Simulation summary

Calculations on MoS3 (Im-3) with PBE yield a density of 4.29 g/cm³, an energy above competing phases of 320 meV/atom, a cohesive energy of 4.22 eV/atom and a states at Fermi level of 0.20 per eV per atom.

With r2SCAN, we obtain for trigonal KPd6B2 (P-31m) a density of 6.56 g/cm³, an energy above competing phases of 164 meV/atom, a cohesive energy of 4.28 eV/atom and a states at Fermi level of 0.30 per eV per atom.

Calculations on Co3F4 (Fd-3m) with r2SCAN+U yield a density of 4.78 g/cm³, an energy above competing phases of 504 meV/atom and a states at Fermi level of 0.38 per eV per atom.

With r2SCAN+U, we obtain for cubic PbNi2F6 (Fm-3m) a density of 5.91 g/cm³ and an energy above competing phases of 60 meV/atom.

Calculations on cubic ZrPdCuIn (F-43m) with r2SCAN yield a density of 9.12 g/cm³, a cohesive energy of 4.55 eV/atom and a states at Fermi level of 0.37 per eV per atom.

Calculations on Cs2AgAlF6 (R-3m) with r2SCAN yield a density of 4.92 g/cm³, an energy above competing phases of -22 meV/atom and a cohesive energy of 4.37 eV/atom.

With r2SCAN, we obtain for orthorhombic K5Na5Ga2O8 (Pmc21) a density of 3.09 g/cm³, an energy above competing phases of 24 meV/atom and a cohesive energy of 3.56 eV/atom.

With r2SCAN, we obtain for Sc(CN2)Br (Pmma) a density of 3.01 g/cm³, an energy above competing phases of 69 meV/atom and a cohesive energy of 5.60 eV/atom.